Within r2SCAN, SnLiNO in Pmmn, orthorhombic is found to have a unit cell volume (8 atoms) of 85.11 Å³ and a volume per atom of 10.64 Å³.